AcVAsO$_{6}$ [P312]
functional: r²SCAN+U
mean electron mass: 11.00 m_e